Simulation summary

Cr1 Mn3 Na3 S8 (R-3m) by r²SCAN -> volume 19.1 Å3/atom
Mg4 N12 P6 Se1 (I-43m), p-type carriers by r2SCAN+SOC (remark: The holes are so heavy that they may hop rather than move in bands, which the calculation assumes) -> S at carrier concentration 1e+18 cm⁻³ and T = 900 K 879 μV K⁻¹, S at carrier concentration 1e+19 cm⁻³ and T = 900 K 681 μV K⁻¹, S at carrier concentration 1e+20 cm⁻³ and T = 900 K 482 μV K⁻¹, S at carrier concentration 1e+21 cm⁻³ and T = 900 K 283 μV K⁻¹
Cs2 O4 Pm1 Tb1 (P2/m) by r²SCAN -> minimum terbium–oxygen bond distance d_min 2.34 angstrom, minimum promethium–oxygen bond distance d_min 2.40 angstrom, minimum cesium–oxygen bond distance d_min 3.07 angstrom
cubic double perovskite barium magnesium tungstate by HSE06 -> E_form -2.83 eV per atom
Hf1 Sb3 Se8 Tl3 (R-3m) by r2SCAN+rVV10 -> volume 29.2 Å3/atom
As3 Ca2 Mn1 Rh4 (P-4m2) by r²SCAN (remark: metallic, and in good metals electrons carry most of the heat) -> Pugh's ductility index (B/G) 2.91, longitudinal elastic wave velocity (v_l) 5.09 km s⁻¹, shear wave velocity 2.47 km s⁻¹, mean sound speed 2.78 km s⁻¹, θ_Debye 318 K, theoretical minimum κ_L 0.82 W/m·K
Sr2BN2F (Pnma) by r²SCAN -> second-order elastic constant C11 107 GPa, second-order elastic constant C12 52.1 GPa, second-order elastic constant C13 70.0 GPa, second-order elastic constant C22 120 GPa, second-order elastic constant C23 37.3 GPa, second-order elastic constant C33 110 GPa
Co1 Li1 O6 Si2 (R3) by HSE06 (remark: doubtful) -> calculated band-gap energy 5.02 eV